We ran r2SCAN on GdFe2Si2 (I4/mmm) and found that its σ_abs/V for a small spherical nanoparticle in water at λ = 400–700 nm is 16 μm²/μm³ and its σ_abs/V for a small spherical nanoparticle in water at λ = 700–1350 nm is 7.0 μm²/μm³.
When ordered LaSe0.5S0.5 (#166) is calculated with r2SCAN+rVV10, the σ_abs/V for a small spherical nanoparticle in water at λ = 400–700 nm is 39 μm²/μm³ and the σ_abs/V for a small spherical nanoparticle in water at λ = 700–1350 nm is 11 μm²/μm³.
When MoMnPt6 (P4/mmm) is calculated with r2SCAN, the σ_abs/V for a small spherical nanoparticle in water at λ = 400–700 nm is 8.7 μm²/μm³ and the σ_abs/V for a small spherical nanoparticle in water at λ = 700–1350 nm is 2.5 μm²/μm³.
We ran r2SCAN on InAuPd4 (#12) and found that its σ_abs/V for a small spherical nanoparticle in water at λ = 400–700 nm is 21 μm²/μm³ and its σ_abs/V for a small spherical nanoparticle in water at λ = 700–1350 nm is 5.4 μm²/μm³.
We ran r2SCAN on AuPt3Y4 (#25) and found that its σ_abs/V for a small spherical nanoparticle in water at λ = 400–700 nm is 20 μm²/μm³ and its σ_abs/V for a small spherical nanoparticle in water at λ = 700–1350 nm is 7.0 μm²/μm³.
When Hf2NiP2 (P63/mmc) is calculated with r2SCAN, the σ_abs/V for a small spherical nanoparticle in water at λ = 400–700 nm is 14 μm²/μm³ and the σ_abs/V for a small spherical nanoparticle in water at λ = 700–1350 nm is 4.5 μm²/μm³.
When La3YSn12 (P4/mmm) is calculated with r2SCAN, the σ_abs/V for a small spherical nanoparticle in water at λ = 400–700 nm is 13 μm²/μm³ and the σ_abs/V for a small spherical nanoparticle in water at λ = 700–1350 nm is 2.9 μm²/μm³.
We ran r2SCAN on Cu2Ni7Sc3 (#166) and found that its σ_abs/V for a small spherical nanoparticle in water at λ = 400–700 nm is 17 μm²/μm³ and its σ_abs/V for a small spherical nanoparticle in water at λ = 700–1350 nm is 3.7 μm²/μm³.